Ta3AlC2 in R3m
functional: r²SCAN with spin-orbit coupling
r2SCAN average energy separation of spin-split bands at the Fermi level: 23 meV